[GFN1-xTB (tight binding)] wurtzite AlP in P63mc: unit-cell volume (Z = 2) = 86.08 Å³, volume per atom = 21.52 Å³
[MACE-MPA-0 (machine-learned potential)] HgCdTe2 in P-4m2: unit cell volume (8 atoms) = 295.4 Å³
[DFT (PBEsol)] NaDyO2 in R-3m: volume of the unit cell (hexagonal axes, Z = 3) = 164.1 Å³, volume per atom = 13.67 Å³
[PET-OMAD-S (machine-learned potential)] Sr3Ca3SnS8 in R-3m: unit-cell volume (hexagonal axes) = 1148 Å³, number of formula units Z = 3, volume per atom = 25.51 Å³